{"formula": "orthorhombic C₄H₄CuN₄O₆", "sg": "Pmna", "xc": "r2SCAN+rVV10", "unit-cell volume (Z = 2) [Å³]": 389.1}
{"formula": "orthorhombic HfTiPt₃Ni₃", "sg": "Fmmm", "xc": "PET-MAD-S 1.6 (machine-learned potential)", "unit-cell volume [Å³]": 888.7, "number of atoms in the cell": 64}
{"formula": "tetragonal Ni₃Fe", "sg": "I4/mmm", "xc": "PBEsol", "unit-cell volume [Å³]": 84.70, "number of formula units Z": 2, "volume per atom [Å³]": 10.59}
{"formula": "ZnCdSc4O8", "sg": "R3m", "xc": "PBEsol", "unit-cell volume (hexagonal axes) [Å³]": 528.3, "number of atoms in the cell": 42, "volume per atom [Å³]": 12.58}
{"formula": "monoclinic Ti₂Ta₂C₃", "sg": "C2/m", "xc": "r2SCAN", "unit-cell volume [Å³]": 167.0, "number of atoms in the cell": 14, "volume per atom [Å³]": 11.93}
{"formula": "Y4Po3Te", "sg": "Pm-3m", "xc": "PBEsol", "unit-cell volume (8 atoms) [Å³]": 239.6, "volume per atom [Å³]": 29.94}
{"formula": "Ti2CN", "sg": "Pmm2", "xc": "PBE", "unit-cell volume [Å³]": 41.28, "number of formula units Z": 1}
{"formula": "Al4GeSiO10", "sg": "Amm2", "xc": "rigid-ion Morse (force field)", "remark": "doubtful: it relaxed to a cell whose proportions differ from the given one's by over 8%", "unit-cell volume [Å³]": 307.1, "number of atoms in the cell": 32}
{"formula": "orthorhombic Zr₄NiPd₁₁", "sg": "Amm2", "xc": "r2SCAN", "unit-cell volume [Å³]": 504.3, "number of formula units Z": 2}
{"formula": "monoclinic Hf₂Zr₂S₅Te₃", "sg": "Pm", "xc": "r2SCAN+D3(BJ)", "unit-cell volume (12 atoms) [Å³]": 313.6, "volume per atom [Å³]": 26.13}
{"formula": "Rh8Pd", "sg": "I4/mmm", "xc": "r2SCAN", "unit-cell volume [Å³]": 249.3, "number of formula units Z": 2}
{"formula": "triclinic Ni₂Cu₁₃", "sg": "P-1", "xc": "MEAM (force field)", "unit-cell volume [Å³]": 175.1, "number of formula units Z": 1}